ReOsSi4 [Cm] by r2SCAN → total magnetic moment 0.00 μB/formula unit
LiInSe2 [P-42c] by r2SCAN → total magnetic moment 0.00 μB/formula unit
Sb2 Ta5 W1 [P4/mmm] by r2SCAN → total magnetic moment 0.00 μB/formula unit
Hf2 La3 O12 Ru2 Sr1 [P1] by r2SCAN (remark: the magnetic order is undecided) → total magnetic moment 1.0 μB/formula unit
As1 Cu2 S4 Sb1 [P2$_{1}$/m] by r2SCAN → total magnetic moment 0.00 μB/formula unit
Ge3 Mn2 O8 [P4$_{3}$32] by HSE06 → total magnetic moment 0.00 μB/formula unit
B1 Co3 Sr1 [Imma] by HISS (remark: doubtful: it relaxed to a cell whose proportions differ from the given one's by over 8%; another spin order may be lower) → total magnetic moment 5.11 μB/formula unit
Mg7PtMo16O32 [Fmm2] by r²SCAN+U → total magnetic moment 0.00 μB/formula unit
Ge1 O20 Sn8 Ti1 [Cmm2] by HSE06 → total magnetic moment 0.00 μB/formula unit
MnP4O12 [P21/c] by r²SCAN+U → total magnetic moment 3.00 μB/formula unit
KCoVO4 [I-4] by PBE → total magnetic moment 0.00 μB/formula unit
H3 K3 Pd1 [P4/mmm] by r²SCAN+rVV10 → total magnetic moment 0.00 μB/formula unit
EuGe2-type CaSi$_{2}$ by rev-vdW-DF2 → total magnetic moment 0.00 μB/formula unit
CsTa35Nb20Bi10 [P4/m] by r2SCAN → total magnetic moment 0.00 μB/formula unit
Co9 Cu2 O11 [C2/m] by r²SCAN+U → total magnetic moment 0.00 μB/formula unit
Er7 Tl1 [Fm$\bar{3}$m] by r2SCAN (remark: 4f moments left out) → total magnetic moment 0.00 μB/formula unit